| Crystal | Space group | Case | Functional | Remark | Result |
|---|---|---|---|---|---|
| NaRbS | P4/nmm, no. 129 | Na on the Rb site, at the allowed chemical potentials that minimize its formation energy | r²SCAN+rVV10 with HSE06 band edges | - | defect formation energy at the valence band maximum (q = +2) 0.76 eV; defect formation energy at the valence band maximum (q = +1) 0.11 eV; defect formation energy at the valence band maximum (q = 0) 0.47 eV |
| Cd2ZnTe3 | Cc | Te on Cd's site, site 4a at 0.0 0.25 0.5, in the growth that favours it most | r²SCAN+rVV10 with HSE06 band edges | - | defect formation energy at the valence band maximum (q = +2) 1.04 eV; defect formation energy at the valence band maximum (q = +1) 1.17 eV; defect formation energy at the valence band maximum (q = 0) 1.67 eV; defect formation energy at the valence band maximum (q = -1) 3.06 eV; defect formation energy at the valence band maximum (q = -2) 4.48 eV |
| Ag3As2K3 | R-3m, no. 166 | Ge-for-As substitution, at the allowed chemical potentials that minimize its formation energy | r²SCAN+rVV10 with HSE06 band edges | - | defect formation energy at the valence band maximum (q = +1) 0.78 eV; defect formation energy at the valence band maximum (q = 0) 0.95 eV; defect formation energy at the valence band maximum (q = -1) 1.73 eV |
| chalcopyrite In0.5Ga0.5P | - | In vacancy defect, at the allowed chemical potentials that minimize its formation energy | r²SCAN with HSE06 band edges | - | defect formation energy at the valence band maximum (q = +3) 1.54 eV; defect formation energy at the valence band maximum (q = +2) 2.00 eV; defect formation energy at the valence band maximum (q = +1) 2.29 eV; defect formation energy at the valence band maximum (q = 0) 3.55 eV; defect formation energy at the valence band maximum (q = -2) 5.12 eV; defect formation energy at the valence band maximum (q = -3) 6.34 eV |
| ilmenite-type O3SnZn | - | Sb-for-Sn substitution, at the allowed chemical potentials that minimize its formation energy | r²SCAN with HSE06 band edges | - | defect formation energy at the valence band maximum (q = +1) -3.21 eV |
| B4O11Sc2Sr2 | P-1, no. 2 | Zr-for-Sc substitution, at the allowed chemical potentials that minimize its formation energy | r²SCAN with HSE06 band edges | further charges may be stable | defect formation energy at the valence band maximum (q = +1) -3.40 eV |
| As2O6Pb | P-31m, no. 162 | As vacancy defect, at the allowed chemical potentials that minimize its formation energy | r²SCAN with HSE06 band edges | - | defect formation energy at the valence band maximum (q = +1) 7.47 eV; defect formation energy at the valence band maximum (q = 0) 7.66 eV; defect formation energy at the valence band maximum (q = -1) 8.51 eV; defect formation energy at the valence band maximum (q = -2) 9.92 eV; defect formation energy at the valence band maximum (q = -3) 11.34 eV; defect formation energy at the valence band maximum (q = -4) 12.77 eV |
| Al2La4O9 | P21/c, no. 14 | Zr-for-La substitution, 4e site at (0.47, 0.58, 0.19), most favorable growth conditions for the defect | r²SCAN with HSE06 band edges | - | defect formation energy at the valence band maximum (q = +1) -3.06 eV; defect formation energy at the valence band maximum (q = 0) 2.05 eV; defect formation energy at the valence band maximum (q = -1) 7.50 eV |
| CaCu2S2 | P-3m1 | Li on Ca's site, in the growth that favours it most | r²SCAN with HSE06 band edges | - | defect formation energy at the valence band maximum (q = 0) 0.52 eV; defect formation energy at the valence band maximum (q = -1) 0.58 eV |
| ordered Sr0.75Ca0.25O | Cmmm, no. 65 | Li-for-Sr substitution, 2a position (0, 0, 0), optimal growth conditions for forming this defect | r²SCAN with HSE06 band edges | further charges may be stable | defect formation energy at the valence band maximum (q = +1) 1.79 eV; defect formation energy at the valence band maximum (q = 0) 1.70 eV; defect formation energy at the valence band maximum (q = -1) 2.53 eV |
| Ca3Al2O6 | I4/mmm | Al vacancy, in the growth that favours it most | r²SCAN with HSE06 band edges | - | defect formation energy at the valence band maximum (q = 0) 4.76 eV; defect formation energy at the valence band maximum (q = -2) 5.42 eV; defect formation energy at the valence band maximum (q = -3) 6.80 eV |
| trigonal LiNbO3 | - | Na-for-Li substitution, at the allowed chemical potentials that minimize its formation energy | r²SCAN with HSE06 band edges | - | defect formation energy at the valence band maximum (q = +3) -2.32 eV; defect formation energy at the valence band maximum (q = 0) 0.50 eV |
| RbYS2 | R-3m | interstitial H, in the growth that favours it most | r²SCAN+rVV10 with HSE06 band edges | - | defect formation energy at the valence band maximum (q = +1) 0.05 eV; defect formation energy at the valence band maximum (q = -1) 4.26 eV |
| C4H4CaO6 | C2/c | Cl on O's site, site 8f at 0.1 0.46 0.8, in equilibrium with the phases into which the crystal would decompose | r²SCAN+rVV10 with HSE06 band edges | - | defect formation energy at the valence band maximum (q = +1) -0.74 eV; defect formation energy at the valence band maximum (q = 0) 2.91 eV |